First-principles data

| Compound | Symmetry | Theory | Remark | Result |
|---|---|---|---|---|
| monoclinic mercury selenide | C2 | r²SCAN+D3(BJ) | - | conventional cell volume (12 atoms) 316.7 Å³; volume per atom 26.39 Å³ |
| trigonal Ag4PbNiO6 | P312 | r²SCAN+U | - | unit cell volume (12 atoms) 166.2 Å³; volume per atom 13.85 Å³ |
| monoclinic ScSbSeTe2 | C2/m | r²SCAN+D3(BJ) | - | cell volume V 600.9 Å³; number of atoms in the cell 20; volume per atom 30.05 Å³ |
| BaZnAlSi2 | I-4m2 | r²SCAN | - | unit cell volume (Z = 2) 209.4 Å³ |
| orthorhombic ordered Sr0.5Ca1.5Ge | Pmc21 | N12 | - | unit cell volume 339.9 Å³; number of atoms in the cell 12; volume per atom 28.32 Å³ |
| hexagonal zinc telluride | P63mc | HSE | - | unit cell volume 348.2 Å³; number of atoms in the cell 12 |
| Ti6Fe4ZnIn | I4/mmm | HSE | - | unit-cell volume (Z = 2) 337.9 Å³ |
| KNaBr2 | R-3m | r²SCAN+rVV10 | - | cell volume (hexagonal axes) 360.7 Å³; number of formula units Z 3 |
| Sr2ZnGa3Al4 | P-4m2 | AM05 | - | unit cell volume 205.7 Å³; number of atoms in the cell 10; volume per atom 20.57 Å³ |
| cubic Zr3NbC4 | Pm-3m | r²SCAN | - | unit cell volume 100.5 Å³; number of formula units Z 1 |
| monoclinic Rb2GaScO4 | P2/m | r²SCAN+D3(BJ) | - | unit cell volume 109.8 Å³; number of formula units Z 1 |
| tetragonal BiTh3O5 | P4/nmm | r²SCAN+rVV10 | - | volume of the unit cell (18 atoms) 306.7 Å³; volume per atom 17.04 Å³ |
| monoclinic potassium lead chloride | P21/c | revTPSS | it relaxed far from the starting structure | cell volume V 893.4 Å³; number of formula units Z 4; volume per atom 27.92 Å³ |
| rhombohedral ZnIn2SnO6 | R3 | r²SCAN | - | conventional cell volume (hexagonal axes, Z = 3) 361.8 Å³ |
| tetragonal LaYO2Te | I4mm | GGA-PBEsol | - | unit cell volume (10 atoms) 200.9 Å³; volume per atom 20.09 Å³ |
| tetragonal TaVO5 | P4/n | r²SCAN | - | volume of the conventional unit cell 181.7 Å³; number of atoms in the cell 14 |
| monoclinic HfVS4 | P2/m | HSE06+D3(BJ) | - | unit cell volume 114.3 Å³; number of atoms in the cell 6 |
| KAlTe2 | Amm2 | PBE+D3(BJ) | - | volume of the conventional unit cell (8 atoms) 249.9 Å³ |
| SiAs4Se8 | P-1 | r²SCAN+rVV10 | - | unit-cell volume (26 atoms) 728.3 Å³ |
| ordered Hf0.5Zr0.5O2 | P-4m2 | r²SCAN | - | conventional cell volume (6 atoms) 66.92 Å³ |
| orthorhombic sodium disulfide | Immm | SCAN+rVV10 | - | volume of the unit cell (8 atoms) 180.3 Å³ |
| RhAuGa3 | C2/m | GGA-PBEsol | - | conventional cell volume 330.2 Å³; number of formula units Z 4 |
| YZnNiGe2 | I-4m2 | SevenNet-0 (machine-learned potential) | - | conventional cell volume (10 atoms) 173.2 Å³ |
| orthorhombic BaAc2O4 | Cmcm | r²SCAN | - | unit-cell volume 558.9 Å³; number of formula units Z 4; volume per atom 19.96 Å³ |